First-principles data

Task: estimate the r²SCAN result for HfZr2Co2Pd2As4 (#6).
Answer: occupation n_5d per Hf atom 3.1, band center ε_5d − E_F of occupied Hf states -3.10 eV, occupation n_4d per Zr atom 3.1, band center ε_4d − E_F of occupied Zr states -2.84 eV, occupation n_3d per Co atom 7.9 and band center ε_3d − E_F of occupied Co states -2.03 eV

Q: What does r²SCAN+U give for MnCr2AsO8 (#65)?
A: The occupation n_4p per As atom is 1.1, the band center ε_4p − E_F of occupied As states is -6.85 eV, the occupation n_2p per O atom is 4.9 and the band center ε_2p − E_F of occupied O states is -3.99 eV.

Q: What does r²SCAN give for NiRh2In3 (P-3m1)?
A: The occupation n_5p per In atom is 2.1 and the band center ε_5p − E_F of occupied In states is -4.16 eV.

Task: estimate the r²SCAN+rVV10 result for ScBi2 (#139).
Answer: occupation n_3d per Sc atom 1.8, band center ε_3d − E_F of occupied Sc states -1.67 eV, occupation n_6s per Bi atom 1.8, band center ε_6s − E_F of occupied Bi states -10.82 eV, occupation n_6p per Bi atom 3.4 and band center ε_6p − E_F of occupied Bi states -2.58 eV

Task: estimate the r²SCAN+rVV10 result for (P3N5H5Cl4)(P2O2NCl4) (#2).
Answer: occupation n_3p per P atom 1.5, VBM-referenced center of mass of the occupied P 3p partial DOS -5.83 eV, occupation n_2p per O atom 4.9, VBM-referenced center of mass of the occupied O 2p partial DOS -2.46 eV, occupation n_2p per N atom 4.4 and VBM-referenced center of mass of the occupied N 2p partial DOS -3.56 eV

Q: What does r²SCAN give for Ca2MnPt4Ge3 (#115)?
A: The occupation n_4p per Ge atom is 3.2 and the band center ε_4p − E_F of occupied Ge states is -3.93 eV.

Q: What does r²SCAN+rVV10 give for Rb2(N3)I (#127)?
A: The occupation n_4p per Rb atom is 6.0, the VBM-referenced center of mass of the occupied Rb 4p partial DOS is -9.70 eV, the occupation n_2p per N atom is 3.3, the VBM-referenced center of mass of the occupied N 2p partial DOS is -3.94 eV, the occupation n_5p per I atom is 5.7 and the VBM-referenced center of mass of the occupied I 5p partial DOS is -0.84 eV.

Q: What does r²SCAN+rVV10 give for Cs2KYAs2 (#72)?
A: The occupation n_5p per Cs atom is 5.9, the VBM-referenced center of mass of the occupied Cs 5p partial DOS is -9.60 eV, the occupation n_3p per K atom is 6.0, the VBM-referenced center of mass of the occupied K 3p partial DOS is -14.42 eV, the occupation n_4d per Y atom is 1.9 and the occupation n_4s per As atom is 1.7.